* La<sub>5</sub>Ni<sub>6</sub>Al<sub>11</sub> (space group No. 65): DFT-r2SCAN electrons per atom (filled shells, La 5d) 2.4, band centre from the Fermi level (filled shells, La 5d) -2.64 eV, electrons per atom (filled shells, La 4f) 0.2, band centre from the Fermi level (filled shells, La 4f) -1.76 eV, electrons per atom (filled shells, Ni 3d) 8.9, band centre from the Fermi level (filled shells, Ni 3d) -2.24 eV
* NpSb<sub>3</sub>S<sub>6</sub> (space group No. 11): r2SCAN+rVV10 electrons per atom (filled shells, S 3p) 4.6, band centre from the valence band top (filled shells, S 3p) -3.49 eV
* C<sub>13</sub>H<sub>17</sub>BrN<sub>2</sub>O (space group No. 4): r2SCAN+rVV10 electrons per atom (filled shells, C 2p) 2.8, band centre from the valence band top (filled shells, C 2p) -5.14 eV, electrons per atom (filled shells, H 1s) 0.7, band centre from the valence band top (filled shells, H 1s) -5.76 eV, electrons per atom (filled shells, O 2p) 4.4, band centre from the valence band top (filled shells, O 2p) -4.89 eV
* Ag5Se2S (space group Imm2): DFT-r2SCAN electrons per atom (filled shells, Ag 4d) 9.8, band centre from the Fermi level (filled shells, Ag 4d) -3.71 eV, electrons per atom (filled shells, Se 4p) 4.8, band centre from the Fermi level (filled shells, Se 4p) -2.92 eV, electrons per atom (filled shells, S 3p) 4.9, band centre from the Fermi level (filled shells, S 3p) -3.09 eV
* YPd<sub>4</sub>Ge<sub>12</sub> (space group No. 204): DFT-r2SCAN electrons per atom (filled shells, Y 4d) 2.0, band centre from the Fermi level (filled shells, Y 4d) -2.58 eV, electrons per atom (filled shells, Pd 4d) 9.2, band centre from the Fermi level (filled shells, Pd 4d) -3.96 eV, electrons per atom (filled shells, Ge 4s) 1.5, band centre from the Fermi level (filled shells, Ge 4s) -8.22 eV
* La<sub>2</sub>Cu<sub>3</sub>AuGe<sub>4</sub> (space group No. 115): DFT-r2SCAN electrons per atom (filled shells, La 5d) 2.3, band centre from the Fermi level (filled shells, La 5d) -2.73 eV, electrons per atom (filled shells, La 4f) 0.2, band centre from the Fermi level (filled shells, La 4f) -1.89 eV, electrons per atom (filled shells, Cu 3d) 9.7, band centre from the Fermi level (filled shells, Cu 3d) -3.43 eV
* Sc2Fe2Si2C (space group C2/m): DFT-r2SCAN electrons per atom (filled shells, C 2p) 3.3, band centre from the Fermi level (filled shells, C 2p) -4.24 eV
* Ag3OF2 (space group C2/m): DFT-r2SCAN electrons per atom (filled shells, Ag 4d) 9.7, band centre from the valence band top (filled shells, Ag 4d) -2.53 eV, electrons per atom (filled shells, O 2p) 5.0, band centre from the valence band top (filled shells, O 2p) -3.53 eV, electrons per atom (filled shells, F 2p) 5.7, band centre from the valence band top (filled shells, F 2p) -4.53 eV
* Au7Zn3 (space group C2/m): DFT-r2SCAN electrons per atom (filled shells, Au 5d) 9.8, band centre from the Fermi level (filled shells, Au 5d) -4.79 eV, electrons per atom (filled shells, Zn 3d) 10, band centre from the Fermi level (filled shells, Zn 3d) -7.82 eV
* LiBaPuTe<sub>3</sub> (space group No. 63): r2SCAN+rVV10 electrons per atom (filled shells, Ba 5p) 6.0, band centre from the valence band top (filled shells, Ba 5p) -13.36 eV, electrons per atom (filled shells, Pu 6d) 2.2, electrons per atom (filled shells, Pu 5f) 5.4, band centre from the valence band top (filled shells, Pu 5f) -0.68 eV, electrons per atom (filled shells, Te 5s) 1.7
* Co5Ni4Pt (space group P1): DFT-r2SCAN electrons per atom (filled shells, Co 3d) 7.7, band centre from the Fermi level (filled shells, Co 3d) -2.88 eV, electrons per atom (filled shells, Ni 3d) 8.8, band centre from the Fermi level (filled shells, Ni 3d) -2.31 eV, electrons per atom (filled shells, Pt 5d) 9.0, band centre from the Fermi level (filled shells, Pt 5d) -4.36 eV
* GdMg2MnH8 (space group P-3m1): DFT-r2SCAN electrons per atom (filled shells, Gd 5d) 1.9, band centre from the valence band top (filled shells, Gd 5d) -3.88 eV, electrons per atom (filled shells, Gd 4f) 7.1, band centre from the valence band top (filled shells, Gd 4f) -5.46 eV, electrons per atom (filled shells, Mn 3d) 6.5, band centre from the valence band top (filled shells, Mn 3d) -1.08 eV
* C<sub>12</sub>H<sub>8</sub>N<sub>2</sub>O<sub>4</sub>S (space group No. 15): r2SCAN+rVV10 electrons per atom (filled shells, C 2p) 2.8, band centre from the valence band top (filled shells, C 2p) -5.09 eV, electrons per atom (filled shells, H 1s) 0.7, band centre from the valence band top (filled shells, H 1s) -6.15 eV, electrons per atom (filled shells, O 2p) 4.4, band centre from the valence band top (filled shells, O 2p) -3.84 eV
* Ga2Sn2Se5 (space group Pna21): r2SCAN+rVV10 electrons per atom (filled shells, Se 4p) 4.5, band centre from the valence band top (filled shells, Se 4p) -2.67 eV
* SrPt4B (space group P6/mmm): DFT-r2SCAN electrons per atom (filled shells, Pt 5d) 9.0, band centre from the Fermi level (filled shells, Pt 5d) -3.24 eV, electrons per atom (filled shells, B 2p) 2.5, band centre from the Fermi level (filled shells, B 2p) -5.17 eV
* Ti<sub>3</sub>FeIr<sub>2</sub>GaAl<sub>2</sub> (space group No. 38): DFT-r2SCAN electrons per atom (filled shells, Ti 3d) 2.8, band centre from the Fermi level (filled shells, Ti 3d) -2.08 eV, electrons per atom (filled shells, Fe 3d) 6.9, band centre from the Fermi level (filled shells, Fe 3d) -2.18 eV, electrons per atom (filled shells, Ir 5d) 8.0, band centre from the Fermi level (filled shells, Ir 5d) -3.25 eV
* C<sub>6</sub>H<sub>6</sub>MnN<sub>4</sub>S<sub>2</sub> (space group No. 14): r2SCAN+rVV10 electrons per atom (filled shells, Mn 3d) 5.2, band centre from the valence band top (filled shells, Mn 3d) -1.94 eV, electrons per atom (filled shells, C 2p) 2.5, band centre from the valence band top (filled shells, C 2p) -5.79 eV, electrons per atom (filled shells, N 2p) 3.7, band centre from the valence band top (filled shells, N 2p) -4.71 eV
* YZrNi<sub>10</sub> (space group No. 47): DFT-r2SCAN electrons per atom (filled shells, Y 4d) 2.3, band centre from the Fermi level (filled shells, Y 4d) -2.81 eV, electrons per atom (filled shells, Zr 4d) 3.0, band centre from the Fermi level (filled shells, Zr 4d) -2.87 eV, electrons per atom (filled shells, Ni 3d) 8.8, band centre from the Fermi level (filled shells, Ni 3d) -2.09 eV
* Ag<sub>2</sub>NiVS<sub>4</sub> (space group No. 111): DFT-r2SCAN electrons per atom (filled shells, S 3p) 4.7, band centre from the valence band top (filled shells, S 3p) -3.95 eV
* K<sub>2</sub>ZnSi<sub>2</sub>O<sub>6</sub> (space group No. 20): DFT-r2SCAN electrons per atom (filled shells, K 3p) 6.0, band centre from the valence band top (filled shells, K 3p) -11.60 eV, electrons per atom (filled shells, Zn 3d) 9.9, band centre from the valence band top (filled shells, Zn 3d) -3.63 eV, electrons per atom (filled shells, Si 3p) 0.9, band centre from the valence band top (filled shells, Si 3p) -4.21 eV
* Y<sub>2</sub>Pd<sub>4</sub>ZnSi<sub>3</sub> (space group No. 115): DFT-r2SCAN electrons per atom (filled shells, Y 4d) 2.1, band centre from the Fermi level (filled shells, Y 4d) -2.47 eV, electrons per atom (filled shells, Pd 4d) 9.3, band centre from the Fermi level (filled shells, Pd 4d) -3.98 eV, electrons per atom (filled shells, Zn 3d) 10, band centre from the Fermi level (filled shells, Zn 3d) -7.48 eV
* Ti<sub>2</sub>PtCu<sub>2</sub>AuZn<sub>2</sub> (space group No. 115): DFT-r2SCAN electrons per atom (filled shells, Ti 3d) 3.1, band centre from the Fermi level (filled shells, Ti 3d) -2.12 eV, electrons per atom (filled shells, Pt 5d) 9.0, band centre from the Fermi level (filled shells, Pt 5d) -4.04 eV, electrons per atom (filled shells, Cu 3d) 9.7, band centre from the Fermi level (filled shells, Cu 3d) -3.18 eV
* Cu3AuS2 (space group R-3m): DFT-r2SCAN electrons per atom (filled shells, Cu 3d) 9.7, band centre from the valence band top (filled shells, Cu 3d) -1.49 eV, electrons per atom (filled shells, Au 5d) 9.6, band centre from the valence band top (filled shells, Au 5d) -3.10 eV, electrons per atom (filled shells, S 3p) 4.9, band centre from the valence band top (filled shells, S 3p) -4.05 eV
* CaMn4O6 (space group P21): r2SCAN+U electrons per atom (filled shells, Mn 3d) 5.1, band centre from the valence band top (filled shells, Mn 3d) -3.60 eV, electrons per atom (filled shells, O 2p) 5.2, band centre from the valence band top (filled shells, O 2p) -3.94 eV